Computed values

tetragonal LaScMgSn2 in I-4m2, tetragonal by DFT (r2SCAN) → formation energy -0.67 eV per atom
tetragonal BeMnSe2 in I-42d, tetragonal by DFT (r2SCAN) → formation energy -0.91 eV per atom
orthorhombic La5Sn2Si2 in Cmce, orthorhombic by DFT (r2SCAN) → formation energy -0.82 eV per atom
tetragonal Mn12Ge4N3 in P4/m, tetragonal by DFT (r2SCAN) → formation energy -0.34 eV per atom
hexagonal V2AlB6 in P6/mmm, hexagonal by DFT (r2SCAN) → formation energy -0.51 eV per atom
hexagonal Hf6ZnBi2 in P-62m, hexagonal by r²SCAN+SOC → formation energy -0.22 eV per atom
OsAl2 in I4/mmm by PBE0 → formation energy -0.77 eV per atom
tetragonal PtNi2Ga in P4/mmm, tetragonal by MACE-MPA-0 (machine-learned potential) → formation energy -0.40 eV per atom
monoclinic C18H22N2O6 in C2, monoclinic by r²SCAN+rVV10 → formation energy -0.28 eV per atom
SrAg2GeO4 in I222 by hybrid DFT (HSE06) (remark: doubtful: it includes the strain energy of another functional's geometry) → formation energy -1.47 eV per atom
orthorhombic Ba2CdThS5 in Cmc21, orthorhombic by r²SCAN+rVV10 → formation energy -2.06 eV per atom
Fe5Co4Ge in C2/m by DFT (r2SCAN) → formation energy -0.18 eV per atom
orthorhombic SbSeI in Pnma, orthorhombic by r²SCAN+rVV10 → formation energy -0.37 eV per atom [observed: formation enthalpy -22.3 kcal/mol (vapour pressure measurement)]
tetragonal Mg3Ag2Al in P4/mmm, tetragonal by DFT (r2SCAN) → formation energy -0.12 eV per atom
tetragonal Ba2Ag2ZnO2S2 in I4/mmm, tetragonal by DFT-PBEsol → formation energy -1.46 eV per atom
tetragonal antiperovskite Cr3AsN by DFT (r2SCAN) → formation energy -0.37 eV per atom
rhombohedral Mg2CdZnSe4 in R3m, rhombohedral by DFT (LDA) → formation energy -0.90 eV per atom
orthorhombic SnPb2SiO8 in Immm, orthorhombic by SevenNet-l3i5 (machine-learned potential) → formation energy -1.35 eV per atom
monoclinic BiAlO3 in P21/c, monoclinic by DFT (r2SCAN) → formation energy -2.21 eV per atom
monoclinic Pb2O(SO4) in C2/m, monoclinic by hybrid DFT (HSE06) → formation energy -1.41 eV per atom [observed: formation enthalpy -1182 kJ/mol (lanarkite, 298 K)]
monoclinic Mg8Ir2In in Cm, monoclinic by DFT (r2SCAN) → formation energy -0.21 eV per atom
tetragonal CePuH4 in P4/mmm, tetragonal by DFT (r2SCAN) → formation energy -0.65 eV per atom
monoclinic NaBi2NbO6 in P21/c, monoclinic by GAM (remark: doubtful: it includes the strain energy of another functional's geometry) → formation energy -1.60 eV per atom
monoclinic Nb2InSn in Pm, monoclinic by DFT (r2SCAN) → formation energy -0.11 eV per atom
monoclinic Ba3Pd2Au4 in C2/m, monoclinic by DFT (r2SCAN) → formation energy -0.74 eV per atom
orthorhombic ScCr2B6 in Immm, orthorhombic by DFT (r2SCAN) → formation energy -0.50 eV per atom
orthorhombic CsSc(SeO3)2 in Pnma, orthorhombic by HSE06+D3 → formation energy -1.86 eV per atom
orthorhombic SnCd2Te3 in Pmn21, orthorhombic by DFT (LDA) (remark: doubtful: it includes the strain energy of another functional's geometry) → formation energy -0.20 eV per atom
triclinic Mg2Ag5Ga4 in P-1, triclinic by DFT (r2SCAN) → formation energy -0.05 eV per atom
orthorhombic CoPd5CuGaS2 in C222, orthorhombic by DFT-PBEsol → formation energy -0.30 eV per atom
MgCdSTe in R3m by DFT (r2SCAN) → formation energy -0.99 eV per atom
Ba4N2Br in R-3m by r²SCAN+rVV10 → formation energy -1.12 eV per atom